First-principles data

| Formula | Symmetry | Theory | Remark | Result |
|---|---|---|---|---|
| D03-ordered Fe3Al | - | r2SCAN | - | magnetic moment per formula unit 7.43 μB |
| Cd2Si2SbAs3 | C2 | HSE06 | - | magnetic moment per formula unit 0.00 μB |
| RbNaCdSe2 | #62 | r2SCAN+rVV10 | - | net moment 0.00 μB/formula unit |
| RbCuC2 | #131 | r2SCAN | - | net moment per formula unit 0.00 μB |
| Al3BC3 | #194 | r2SCAN | - | total spin moment 0.00 μB/formula unit |
| Ge5Te3 | #11 | r2SCAN+rVV10 | - | magnetic moment 0.00 μB/formula unit |
| Fe5Co4Ga | #194 | r2SCAN | - | magnetic moment 0.00 μB/formula unit |
| Al3H4F5 | #15 | HSE06 | - | total magnetic moment 0.00 μB/formula unit |
| MnCo3Ga2 | #164 | PBEsol+SOC | other calculations of this phase find no net moment | total magnetization 4.43 μB per formula unit |
| Ba2ZnAsN | #123 | r2SCAN+rVV10 | - | net moment m per formula unit 0.00 Bohr magnetons |
| Sr3InMnO6 | #15 | PBE+U | another spin order may be lower | net magnetic moment 4.00 μB/formula unit |
| Ni2ScNbO6 | P21/c | r2SCAN+U | - | total magnetic moment 0.00 μB/formula unit |
| Sc7Rh2Bi2 | #44 | r2SCAN | - | net moment per formula unit 0.00 μB |
| HfMn3Co4 | #123 | r2SCAN | - | total magnetic moment per formula unit 13.4 μB |
| AgW2Se2S2I | #7 | r2SCAN+rVV10 | - | total spin moment 0.00 μB per formula unit |
| scacchite (MnCl2) | #166 | rVV10 | in its own antiferromagnetic order | magnetic moment per formula unit 0.00 μB |
| CrI3 | P63/mcm | r2SCAN+rVV10 | - | net magnetic moment 0.00 μB/formula unit |
| Sr3Y2Sb4 | #26 | r2SCAN+rVV10 | - | net moment per formula unit 0.00 μB |
| Na7SnAs | #156 | PBE | - | net magnetic moment 0.00 μB/formula unit |
| Mo2Tc | #164 | r2SCAN | - | total magnetic moment 0.00 μB/formula unit |
| RbPd4S2 | #65 | r2SCAN | the magnetic order is undecided | net magnetic moment 0.3 μB/formula unit |
| PdNi2 | #69 | r2SCAN | another spin order may be lower | magnetic moment 1.82 μB/formula unit |
| MnSbS2Br | C2/m | r2SCAN+rVV10 | - | total magnetic moment per formula unit 0.00 μB |
| PtMo2ReS8 | P3m1 | r2SCAN | another spin order may be lower | net magnetic moment 0.61 μB per formula unit |
| CoSeO3F | #14 | PBE+U | - | net moment per formula unit 0.00 μB |
| Mn2SbN | #187 | r2SCAN | not the ground state | total magnetic moment 7.89 μB/formula unit |
| KTlOF2 | #123 | r2SCAN | - | net moment 0.00 μB/formula unit |
| Ni2InGaO5 | #194 | PBE+U | - | net moment per formula unit 0.00 μB |
| Al2WO6 | #162 | r2SCANh | - | magnetic moment per formula unit 0.00 μB |
| CoAu2CdZn4 | #166 | PBEsol | another spin order may be lower | magnetic moment 0.76 μB per formula unit |
| FeCoPt4Ni2 | I4/mmm | r2SCAN | another spin order may be lower | total spin moment 8.33 μB per formula unit |
| K2HgSn | P63/mmc | r2SCANh | - | total magnetization 0.00 μB per formula unit |